SrMgGa$_2$Si (Imm2) by DFT (r2SCAN) -> second-order elastic constant C$_{11}$ 106 GPa, second-order elastic constant C$_{12}$ 34.2 GPa, second-order elastic constant C$_{13}$ 32.3 GPa, second-order elastic constant C$_{22}$ 82.3 GPa, second-order elastic constant C$_{23}$ 34.4 GPa, second-order elastic constant C$_{33}$ 104 GPa